First-principles data

According to PBEsol, tetragonal InRb₂Sr (P4/mmm) has a volume of the unit cell (Z = 1) of 210.1 Å³ and a volume per atom of 52.52 Å³.
According to PBEsol, Cs4Cu3AgO4 (Fmm2) has a volume of the unit cell (Z = 4) of 1167 Å³.
At the SevenNet-l3i5 (machine-learned potential) level, hexagonal Pd₆SnTe₂ (P-62m) shows a volume of the unit cell (9 atoms) of 161.1 Å³.
According to SOGGA11, orthorhombic GePZr₃ (Cmcm) has a volume of the unit cell (20 atoms) of 412.3 Å³.
According to PET-MAD-S 1.6 (machine-learned potential), monoclinic CGe₄Si₂Sn (Pm) has a volume of the unit cell (Z = 1) of 161.9 Å³.
According to EAM (force field), orthorhombic CoNiPdPt (Pmmm) has a volume of the unit cell of 51.46 Å³, a number of formula units Z of 1 and a volume per atom of 12.86 Å³.
At the r2SCAN level, tetragonal AuIn₄Ir (P4/mmm) shows a volume of the unit cell (Z = 1) of 134.3 Å³.
According to r2SCAN, tetragonal Ag₄Ca₅Zn (P4/mmm) has a volume of the unit cell of 248.9 Å³ and a number of atoms in the cell of 10.
According to PBEsol, monoclinic C₃Lu₂W₂ (C2/m) has a volume of the unit cell of 192.2 Å³ and a number of formula units Z of 2.
According to PBEsol, CuPt-ordered Ga₀.₅Al₀.₅As has a volume of the unit cell (hexagonal axes) of 273.8 Å³ and a number of atoms in the cell of 12.
According to PBEsol, tetragonal Ga₄Mn₂Sc (I4/mmm) has a volume of the unit cell (14 atoms) of 203.9 Å³.
According to PBE+U, Eu3RhB4 (Immm) has a volume of the unit cell (Z = 2) of 309.4 Å³.
At the LDA level, monoclinic AtBrMg (C2/m) shows a volume of the unit cell (12 atoms) of 371.3 Å³.
According to r2SCAN, triclinic Al₃O₅Zn (P-1) has a volume of the unit cell (Z = 6) of 486.0 Å³.
According to r2SCAN, tetragonal ordered ScBiTe₀.₅Se₀.₅ (P4mm) has a volume of the unit cell (6 atoms) of 157.5 Å³ and a volume per atom of 26.24 Å³.
According to WC, CuAu-ordered AsGa₂Sb (P-4m2) has a volume of the unit cell of 103.0 Å³ and a number of formula units Z of 1.
According to r2SCAN+rVV10, TiO(C4O4) (P4) has a volume of the unit cell of 126.1 Å³ and a number of formula units Z of 1.
At the PBEsol level, trigonal CaCdO₃Zn (P3m1) shows a volume of the unit cell of 180.2 Å³, a number of atoms in the cell of 12 and a volume per atom of 15.02 Å³.
According to r2SCAN, monoclinic Cl₂NbS₂ (C2/m) has a volume of the unit cell (20 atoms) of 460.4 Å³.
According to MS-B86bl, tetragonal AlGaN₅Sc₃ (I4mm) has a volume of the unit cell of 215.4 Å³, a number of formula units Z of 2 and a volume per atom of 10.77 Å³.
At the HSE06 level, tetragonal Co₂In₃Ni (P4/mmm) (remark: doubtful) shows a volume of the unit cell (Z = 1) of 98.46 Å³.
According to r2SCAN, tetragonal La₅NiPb₂ (I4/mcm) has a volume of the unit cell of 1031 Å³, a number of formula units Z of 4 and a volume per atom of 32.22 Å³.
According to PBE, tetragonal C₂TaW (P4/mmm) has a volume of the unit cell (4 atoms) of 42.75 Å³.
At the PBEsol level, L12 Ni₃Ti shows a volume of the unit cell of 45.07 Å³ and a number of atoms in the cell of 4.
According to PET-OMat-S (machine-learned potential), InAl3N3As (P3m1) has a volume of the unit cell of 116.5 Å³ and a number of formula units Z of 1.
At the r2SCAN level, Cs2Y2W3O13 (P63/mmc) shows a volume of the unit cell (Z = 2) of 830.8 Å³.
At the r2SCAN+rVV10 level, orthorhombic SSeSn₂ (Pmn2₁) shows a volume of the unit cell of 207.2 Å³ and a number of formula units Z of 2.
At the r2SCAN level, rhombohedral K₂O₈Se₂Sn (R-3m) shows a volume of the unit cell (hexagonal axes, Z = 3) of 586.6 Å³.
According to PET-OMat-S+D3(BJ) (machine-learned potential), hexagonal zirconium disulfide (P6₃mc) has a volume of the unit cell (6 atoms) of 132.3 Å³.
According to r2SCAN, scheelite-type thallium perrhenate has a volume of the unit cell (24 atoms) of 438.0 Å³ and a volume per atom of 18.25 Å³.
At the r2SCAN+SOC level, HfZrC (Pmn21) shows a volume of the unit cell of 100.5 Å³ and a number of atoms in the cell of 6.
According to rVV10, monoclinic ordered HfTaSeTe₂.₅S₀.₅ (Cm) (remark: doubtful: the cells may differ in a second way, such as a distortion that only some of them made, so their differences needn't come from the stated change) has a volume of the unit cell of 658.5 Å³, a number of atoms in the cell of 24 and a volume per atom of 27.44 Å³.